Calculated properties

Q: What does r2SCAN+rVV10 give for K2CrNpSe4 [P2/m, No. 10]?
A: The average net Bader charge per K atom is 0.79 e, the average net Bader charge per Cr atom is 1.27 e, the average net Bader charge per Np atom is 1.80 e and the average net Bader charge per Se atom is -1.16 e.